Calculated properties

r2SCAN predicts that cubic sodium metaniobate has a unit cell volume of 61.47 Å³ and a number of formula units Z of 1.
r2SCAN predicts that barium monogermanide (BaGe) (Cmcm) has a unit cell volume of 264.9 Å³ and a number of atoms in the cell of 8.
r2SCAN+U predicts that CrReO4 (C2/m) has a unit cell volume of 246.7 Å³ and a number of formula units Z of 4.
HSE06 predicts that intermetallic Hf2In (P2_1/m) has a unit cell volume of 131.7 Å³ and a number of formula units Z of 2.
r2SCAN gives ScTiMn4 (F-43m) (remark: doubtful) a unit cell volume of 325.2 Å³ and a number of formula units Z of 4.
r2SCAN gives α-Zr2N2S a unit cell volume (5 atoms) of 73.00 Å³.
r2SCAN gives barium calcium telluride (Ba4CaTe5) (R-3m) a unit cell volume (hexagonal axes) of 1247 Å³ and a number of formula units Z of 3.
r2SCAN+rVV10 gives LuO2H2Br (Pnma) a unit cell volume (Z = 4) of 290.2 Å³ and a volume per atom of 12.09 Å³.
HSE06 gives ordered Mg0.2Cd0.8S0.6Se0.4 (Cm) a unit cell volume (20 atoms) of 527.0 Å³.
r2SCAN predicts that intermetallic TbCd2 (P6/mmm) has a unit cell volume (Z = 1) of 72.87 Å³.
r2SCAN+rVV10 gives cesium gadolinium oxide (Cs3GdO3) (C2/m) a unit cell volume of 741.7 Å³ and a number of atoms in the cell of 28.
r2SCAN predicts that copper disulphide (CuS2) (Pnma) has a unit cell volume (12 atoms) of 226.7 Å³.
LDA predicts that hafnium zirconium sulfide (Hf2ZrS6) (C2/m) has a unit cell volume (Z = 2) of 373.8 Å³.
r2SCAN predicts that intermetallic NdZr3Ta2 (C2/m) has a unit cell volume (120 atoms) of 2791 Å³.
EAM (force field) predicts that intermetallic TaCo6Al5 (Cmmm) has a unit cell volume (24 atoms) of 322.4 Å³.
PET-OMat-S (machine-learned potential) gives intermetallic MgPd5AlGa (I4mm) a unit cell volume of 242.8 Å³, a number of atoms in the cell of 16 and a volume per atom of 15.17 Å³.